Calculated properties

At the r2SCAN level, orthorhombic silver(I) selenide shows a shear modulus G of 14 GPa and a Young's modulus of 39 GPa.
According to r2SCAN, hexagonal intermetallic YNi2Ir3 (No. 191) has a shear modulus G of 100 GPa, a Young's modulus of 262 GPa, a Poisson's coefficient ν of 0.31, a mass per unit volume of 13.9 g/cc, a bulk modulus −V(∂P/∂V) of 228 GPa and an elastic anisotropy (universal index) of 0.09.
At the r2SCAN level, tetragonal intermetallic TaMnRu2 (No. 123) shows a shear modulus G of 123 GPa, a Young's modulus of 315 GPa, a Poisson's coefficient ν of 0.28, a mass per unit volume of 12.4 g/cc, a bulk modulus −V(∂P/∂V) of 240 GPa and an elastic anisotropy (universal index) of 0.13.
According to r2SCAN, tetragonal intermetallic ZrCd (No. 129) has a shear modulus G of 33.8 GPa, a Young's modulus of 89.8 GPa, a Poisson's coefficient ν of 0.33, a mass per unit volume of 7.75 g/cc, a bulk modulus −V(∂P/∂V) of 86.8 GPa and an elastic anisotropy (universal index) of 1.0.
According to r2SCAN, trigonal PtSrTeO6 (No. 149) has a shear modulus G of 47.9 GPa, a Young's modulus of 125 GPa, a Poisson's coefficient ν of 0.31, a mass per unit volume of 6.56 g/cc, a bulk modulus −V(∂P/∂V) of 98.0 GPa and an elastic anisotropy (universal index) of 0.76.
At the r2SCAN level, cubic intermetallic La12Ni6Ga (No. 204) shows a shear modulus G of 11.6 GPa, a Young's modulus of 31.7 GPa, a Poisson's coefficient ν of 0.37, a mass per unit volume of 6.62 g/cc, a bulk modulus −V(∂P/∂V) of 39.6 GPa and an elastic anisotropy (universal index) of 0.25.
According to r2SCAN, hexagonal intermetallic Y3Mg3AgAu2 (No. 189) has a shear modulus G of 25.9 GPa, a Young's modulus of 69.3 GPa, a Poisson's coefficient ν of 0.34, a mass per unit volume of 6.79 g/cc, a bulk modulus −V(∂P/∂V) of 72.0 GPa and an elastic anisotropy (universal index) of 0.90.
At the r2SCAN level, orthorhombic copper chromium titanium selenide (CuCrTiSe4) (No. 74) shows a shear modulus G of 32 GPa and a Young's modulus of 85 GPa.
At the r2SCAN+U level, monoclinic hafnium vanadium oxide (HfV2O6) (No. 8) shows a shear modulus G of 79.1 GPa, a Young's modulus of 206 GPa, a Poisson's coefficient ν of 0.30, a mass per unit volume of 6.20 g/cc, a bulk modulus −V(∂P/∂V) of 168 GPa and an elastic anisotropy (universal index) of 0.71.
According to r2SCAN, tetragonal intermetallic Zr6IrPd (No. 139) has a shear modulus G of 50.3 GPa, a Young's modulus of 133 GPa, a Poisson's coefficient ν of 0.32, a mass per unit volume of 8.56 g/cc, a bulk modulus −V(∂P/∂V) of 121 GPa and an elastic anisotropy (universal index) of 0.49.
At the r2SCAN+rVV10 level, rhombohedral Hf2AsTe2 (No. 166) shows a shear modulus G of 28 GPa and a Young's modulus of 69 GPa.
According to r2SCAN, tetragonal gadolinium cobalt silicide (GdCo9Si4) (No. 140) has a shear modulus G of 75.4 GPa, a Young's modulus of 201 GPa, a Poisson's coefficient ν of 0.33, a mass per unit volume of 7.85 g/cc, a bulk modulus −V(∂P/∂V) of 199 GPa and an elastic anisotropy (universal index) of 0.60.
At the r2SCAN level, orthorhombic europium rhodium oxide (EuRhO3) (No. 62) shows a shear modulus G of 70.3 GPa, a Young's modulus of 188 GPa, a Poisson's coefficient ν of 0.34, a mass per unit volume of 8.48 g/cc, a bulk modulus −V(∂P/∂V) of 194 GPa and an elastic anisotropy (universal index) of 0.71.
According to r2SCAN+U, Pr2CoTiO6 (P21/c) has a shear modulus G of 75.0 GPa, a Young's modulus of 196 GPa, a Poisson's coefficient ν of 0.31, a mass per unit volume of 6.58 g/cc, a bulk modulus −V(∂P/∂V) of 170 GPa and an elastic anisotropy (universal index) of 0.23.
According to r2SCAN, orthorhombic yttrium rhodium iridium boride (Y2RhIr4B4) (No. 69) has a shear modulus G of 117 GPa, a Young's modulus of 298 GPa, a Poisson's coefficient ν of 0.27, a mass per unit volume of 12 g/cc, a bulk modulus −V(∂P/∂V) of 219 GPa and an elastic anisotropy (universal index) of 0.27.
According to r2SCAN+U+rVV10, Ba16SrV7I48 (P-1) has a shear modulus G of 9 GPa and a Young's modulus of 24 GPa.
According to r2SCAN, Ti2Ge (Pnma) has a shear modulus G of 72.2 GPa, a Young's modulus of 183 GPa, a Poisson's coefficient ν of 0.27, a mass per unit volume of 5.86 g/cc, a bulk modulus −V(∂P/∂V) of 128 GPa and an elastic anisotropy (universal index) of 0.45.
At the r2SCAN level, hexagonal intermetallic Mn3Au (No. 194) shows a shear modulus G of 54 GPa and a Young's modulus of 137 GPa.
At the r2SCAN level, hexagonal calcium copper antimonide (CaCuSb) (No. 194) shows a shear modulus G of 39.3 GPa, a Young's modulus of 96.2 GPa, a Poisson's coefficient ν of 0.22, a mass per unit volume of 5.34 g/cc, a bulk modulus −V(∂P/∂V) of 53.5 GPa and an elastic anisotropy (universal index) of 0.60.
At the r2SCAN+U level, Mg2CrWO6 (P21/c) shows a shear modulus G of 96.8 GPa, a Young's modulus of 250 GPa, a Poisson's coefficient ν of 0.29, a mass per unit volume of 6.26 g/cc, a bulk modulus −V(∂P/∂V) of 196 GPa and an elastic anisotropy (universal index) of 0.14.
According to r2SCAN, tetragonal gadolinium bismuth nitride (Gd2BiN) (No. 129) has a shear modulus G of 31 GPa and a Young's modulus of 82 GPa.
According to r2SCAN, cubic Hf3SiO8 (No. 215) has a shear modulus G of 99 GPa and a Young's modulus of 263 GPa.
According to r2SCAN, rhombohedral CuGeAsS (No. 160) has a shear modulus G of 40.1 GPa, a Young's modulus of 102 GPa, a Poisson's coefficient ν of 0.28, a mass per unit volume of 5.04 g/cc, a bulk modulus −V(∂P/∂V) of 76.2 GPa and an elastic anisotropy (universal index) of 0.61.
At the r2SCAN+U level, AlVO3 (P21/m) shows a shear modulus G of 76.3 GPa, a Young's modulus of 193 GPa, a Poisson's coefficient ν of 0.27, a mass per unit volume of 3.87 g/cc, a bulk modulus −V(∂P/∂V) of 129 GPa and an elastic anisotropy (universal index) of 1.8.